DFT results

Crystal & Symmetry & System & Functional & Average volume per atom [Å^3/atom] \\
\hline
B2 AlRh & Pm$\bar{3}$m & (110)-plane biaxial strain: -1% & CHGNet 0.3.0 (machine-learned potential) & 13.5 \\